Task: estimate the DFT (PBEsol) result for Ag7Co3 (space group C2/m).
Answer: conventional cell volume (20 atoms) 297.7 Å³

Task: estimate the PBE+D2 result for delta-MoN (space group P63mc).
Answer: cell volume V (Z = 8) 157.8 Å³

Q: What does optB88-vdW give for MoReS4 (space group Cm)?
A: The cell volume V (12 atoms) is 219.4 Å³.

Task: estimate the r2SCAN meta-GGA result for Ho2Ni2Al (space group Immm).
Answer: cell volume V (10 atoms) 182.0 Å³ and volume per atom 18.20 Å³